compound  symmetry  functional  result
Zr<sub>3</sub>ScIn<sub>2</sub>Al<sub>2</sub>  I4mm  PET-MAD-S 1.6 (machine-learned potential)  unit cell volume 328.9 Å³; number of atoms in the cell 16; volume per atom 20.56 Å³
Ag<sub>3</sub>SiTe<sub>3</sub>  R-3  r2SCAN+rVV10  volume of the conventional unit cell (hexagonal axes) 1166 Å³; number of formula units Z 6
Cd<sub>2</sub>SSe  P-4m2  PBEsol  unit cell volume 105.0 Å³; number of formula units Z 1
TiP  Fm-3m  optB88-vdW  volume of the unit cell (8 atoms) 124.7 Å³
Cs<sub>2</sub>HgTiCl<sub>6</sub>  Fm-3m  r2SCAN+rVV10  volume of the unit cell 1304 Å³; number of formula units Z 4
PbSi<sub>3</sub>CGe<sub>3</sub>  Cm  PBEsol  conventional cell volume (16 atoms) 317.6 Å³; volume per atom 19.85 Å³
La<sub>3</sub>Cd<sub>2</sub>Hg  P-3m1  PBEsol  unit-cell volume 171.5 Å³; number of atoms in the cell 6
MgCd<sub>3</sub>SeTe<sub>3</sub>  Cm  r2SCAN  volume of the unit cell 531.4 Å³; number of atoms in the cell 16
Ca<sub>4</sub>MnO<sub>5</sub>  C2/m  r2SCAN  cell volume V 263.0 Å³; number of formula units Z 2
Ca2YAu3  Cmmm  PET-OMAD-S (machine-learned potential)  unit-cell volume 271.1 Å³; number of formula units Z 2
Sr4PbTe5  R-3m  r2SCAN+rVV10  cell volume (hexagonal axes, 30 atoms) 1096 Å³
HfV5  P2/m  HSE06  unit cell volume (Z = 1) 88.02 Å³